DFT results

r²SCAN gives Hf2V3Si4 (P21/c) an elastic constant (C46) of -2.6 GPa. r²SCAN gives calcium zirconium borate (R-3) an elastic constant (C11) of 261 GPa, an elastic constant (C12) of 86.7 GPa, an elastic constant (C13) of 81.1 GPa, an elastic constant (C33) of 138 GPa, an elastic constant (C44) of 48.9 GPa and an elastic constant (C14) of 20.5 GPa. r2SCAN+rVV10 predicts that GeSiF6 (Fmmm) (remark: elastically unstable) has an elastic constant (C11) of 147 GPa, an elastic constant (C12) of 39.4 GPa, an elastic constant (C13) of 8.9 GPa, an elastic constant (C22) of 173 GPa, an elastic constant (C23) of -0.3 GPa and an elastic constant (C33) of 20.9 GPa. r2SCAN+rVV10 gives CH3O4PZn (R-3) an elastic constant (C15) of -1.0 GPa.